| compound | symmetry | system | method | result |
|---|---|---|---|---|
| tetragonal Hf$_4$CoAg | #123 | - | rMS-RPBEl | formation enthalpy -0.23 eV/atom |
| triclinic TlCu$_2$SnCl$_8$ | #2 | - | r2SCAN+U+rVV10 | average spin moment per Cu atom including induced moments 0.50 μ_B |
| K3LiAu8 | R3m | - | r2SCAN meta-GGA | mass per unit volume 10.89 g cm⁻³; E$_{hull}$ (compound itself excluded from the hull) 41 meV per atom; cohesive energy (E$_{coh}$) 2.94 eV/atom; D(E$_F$) 0.27 per eV per atom |
| monoclinic CaLa$_2$PtO$_6$ | #14 | at T = 600 K | r2SCAN meta-GGA | κ$_L$ along a in a single 100 nm grain 1.6 W m-1 K-1; intragrain lattice thermal conductivity along b for a grain size of 100 nm 1.5 W m-1 K-1; c-axis κ$_{ph}$ within one 100 nm crystallite 1.6 W m-1 K-1 |